crystal; space group; system; functional; remark; result; measured
α-titanium(III) chloride; -; two-dimensional (2D) nanosheet, 2-layer stack; r2SCAN+D3(BJ); doubtful: the reference from which the result counts may be unsound; cleavage energy 0.08 J/m²; -
hcp zinc; -; under an applied pressure of 10 GPa; DFT-PBEsol; -; "resistivity from phonons at 300 K (in the basal plane) 5.744 μΩ cm; resistivity from phonons at 300 K (along c) 4.371 μΩ cm; electron-phonon coupling constant λ 0.284; electrons' mean free path at 300 K 21.91 nm"; "Zn (P63/mmc) at ambient pressure: resistivity 6 μΩ cm (along c, heading says room temperature, text says near 0 C), electron–phonon coupling constant 0.38 (by McMillan's formula, from measured Tc with mu* = 0.13); Zn (hexagonal, P63/mmc) at ambient pressure: resistivity 5.9 μΩ cm (single crystal, in the basal plane, 298 K)"
hexagonal AlPtZr; P-62m, no. 189; -; DFT-r2SCAN; -; energy of formation -1.14 eV per atom; -
CdZnSeTe; R3m; -; DFT-PBEsol; -; "lattice constant a 4.290 Å; lattice constant c 20.98 Å; density 5.727 g/cm³; mean distance to the nearest neighbour 2.533 Å; shortest distance between two atoms 2.437 Å"; -